Simulation summary

| formula | symmetry | case | method | result |
|---|---|---|---|---|
| Sr$_2$InO$_3$F | P4/nmm | on the lattice of Ba2InO3F | PBEsol | lowest optical phonon at the zone centre (negative if imaginary) -74.04 cm⁻¹ |
| TiGeSe4O12 | P-1 | - | MACE-MPA-0 (machine-learned potential) | lowest optical phonon at the zone centre (negative if imaginary) 62.88 cm⁻¹ |
| Ti$_3$TaO | Pm-3m | - | HSE06 | lowest optical phonon at the zone centre (negative if imaginary) 184.0 cm⁻¹ |
| CdInPSe | R3m | - | LDA | lowest optical phonon at the zone centre (negative if imaginary) 41.27 cm⁻¹ |
| Sn$_6$SiO$_8$ | F-43m | at 5 GPa | HSE06 | lowest optical phonon at the zone centre (negative if imaginary) -78.95 cm⁻¹ |
| CaPtGeSi2 | I4mm | - | r2SCAN | lowest optical phonon at the zone centre (negative if imaginary) 101.5 cm⁻¹ |
| alpha-VIr | Cmmm | - | MACE-MPA-0 (machine-learned potential) | lowest optical phonon at the zone centre (negative if imaginary) 90.21 cm⁻¹ |
| Sc$_3$N$_2$ | P-3m1 | +0.5% biaxial strain in the (0001) plane | PBEsol | lowest optical phonon at the zone centre (negative if imaginary) 152.6 cm⁻¹ |
| Fe$_3$Zn | P4/mmm | - | r2SCAN | lowest optical phonon at the zone centre (negative if imaginary) 104.4 cm⁻¹ |
| BeMgSnSiP$_4$ | I-4 | - | PET-MAD-S 1.6 (machine-learned potential) | lowest optical phonon at the zone centre (negative if imaginary) 123.9 cm⁻¹ |
| MgCd2HgS4 | Pm | -1.2% uniaxial strain along [001] | r2SCAN | lowest optical phonon at the zone centre (negative if imaginary) 29.10 cm⁻¹; mean electronic relative permittivity 5.482; long-wavelength refractive index (mean over directions) 2.341 |
| double perovskite MgLa$_2$GeO$_6$ | - | at 10 GPa | HSE06 | lowest optical phonon at the zone centre (negative if imaginary) 40.87 cm⁻¹ |
| Ti$_3$Cu$_2$ | I4/mmm | at 4 GPa | PBEsol | lowest optical phonon at the zone centre (negative if imaginary) 159.2 cm⁻¹ |
| ordered Al$_{0.25}$Ga$_{0.75}$P | P3m1 | +1.8% shear strain between [0001] and [1-100] | HSE06 | lowest optical phonon at the zone centre (negative if imaginary) 67.34 cm⁻¹ |
| LaYO$_3$ | P3m1 | -0.75% biaxial strain in the (0001) plane | PBEsol | lowest optical phonon at the zone centre (negative if imaginary) 119.5 cm⁻¹; mean lattice thermal conductivity at 300 K 4.961 W/(m K); lattice thermal conductivity across the c axis at 300 K 4.929 W/(m K); lattice thermal conductivity along the c axis at 300 K 5.024 W/(m K); mean lattice thermal conductivity at 300 K with a single isotope of each element 4.962 W/(m K) |
| In2Al5As4Bi3 | R3m | on the lattice of In2Al5As4Sb3 | PBEsol | lowest optical phonon at the zone centre (negative if imaginary) 11.00 cm⁻¹ |